DFT results

Task: estimate the r²SCAN+rVV10 result for a-(Al2O3)0.346(Nb2O5)0.228(HfO2)0.425 (remark: a learned potential made the glass).
Answer: mass density 5.536 g/cc, Young's modulus 123.267 GPa, ⟨CN_cation⟩ 5.468, bond length (mean) 1.958 Å and formation energy E_f -3.222 eV atom⁻¹

Task: estimate the r²SCAN result for B4 Ni1 Sm1 (#65).
Answer: ρ 6.71 g/cc, energy relative to competing phases 43 meV per atom and N(EF) 0.37 per eV per atom

Task: estimate the r²SCAN result for GaMoO2 (P21/m).
Answer: ρ 6.97 g/cc, energy relative to competing phases 102 meV per atom, energy of cohesion 5.15 eV atom⁻¹ and N(EF) 0.14 per eV per atom

Q: What does HSE06+D3 give for Br4 Si1 (#15)?
A: The ρ is 3.053 g/cc, the mean NN distance is 2.190 Å, the a-axis length is 12.39 Å, the cell parameter along the b axis is 5.951 Å, the unit cell dimension c is 11.61 Å and the conventional unit cell angle β is 117.9 deg.
When Br4 Si1 (phase not stated) is measured, the density is 3.292 g/cm³ (202 K).

Q: What does r²SCAN give for Ba1 In1 Zn1 (#187)?
A: The ρ is 5.630 g/cc, the mean NN distance is 3.115 Å, the a-axis length is 4.966 Å, the unit cell dimension c is 4.385 Å and the minimum distance from In to any other atom is 2.867 Å.

Task: estimate the r²SCAN result for Ge1 Mg1 N2 (#122).
Answer: ρ 4.42 g/cc and energy of cohesion 4.49 eV atom⁻¹
When Ge1 Mg1 N2 (Pna21) is measured, the density is 4.41 g/cm³ (X-ray density, X-ray powder diffraction).

Q: What does r²SCAN+rVV10 give for amorphous In78Sn22 oxide (remark: a learned potential made the glass)?
A: The mass density is 6.72 g/cc.

Task: estimate the r²SCAN+rVV10 result for amorphous In61Zn24W15 oxide (remark: a learned potential made the glass).
Answer: mass density 6.82 g/cc

Q: What does r²SCAN give for Al2 Au2 Zr1 (#23)?
A: The ρ is 9.83 g/cc, the energy relative to competing phases is 121 meV per atom, the energy of cohesion is 4.42 eV atom⁻¹ and the N(EF) is 0.43 per eV per atom.

Q: What does r²SCAN+U give for Al1 Ge1 Mn1 O5 (#58)?
A: The ρ is 4.00 g/cc and the energy relative to competing phases is -5 meV per atom.

Q: What does r²SCAN give for Cr4 Fe1 Na1 S8 (#8)?
A: The ρ is 3.42 g/cc, the energy relative to competing phases is 59 meV per atom and the energy of cohesion is 4.06 eV atom⁻¹.

Q: What does r²SCAN+rVV10 give for a-Ge19Sb39Te24Se18 (at.%) (remark: a learned potential made the glass)?
A: The mass density is 5.614 g/cc, the Young's modulus is 25.105 GPa, the ⟨CN⟩ is 2.857, the bond length (mean) is 2.740 Å and the formation energy E_f is 0.008 eV atom⁻¹.

Q: What does r²SCAN+rVV10 give for a-(SiO2)0.447(Al2O3)0.199(TiO2)0.311(P2O5)0.043 (remark: a learned potential made the glass)?
A: The mass density is 2.85 g/cc.

Task: estimate the r²SCAN result for Co7 Ga16 Sc1 (#1).
Answer: ρ 7.24 g/cc, energy relative to competing phases 97 meV per atom, energy of cohesion 3.61 eV atom⁻¹ and N(EF) 0.40 per eV per atom

Task: estimate the r²SCAN result for Fe4 Mn1 Sc1 (#216).
Answer: ρ 6.39 g/cc

Task: estimate the r²SCAN result for fcc Cu.
Answer: ρ 9.23 g/cc, energy relative to competing phases 0 meV per atom, energy of cohesion 3.89 eV atom⁻¹ and N(EF) 0.28 per eV per atom
Experimentally, it has a density of 8.96 g/cm³ (cubic, 298 K) and a cohesive energy of 3.51 eV per atom (0 K).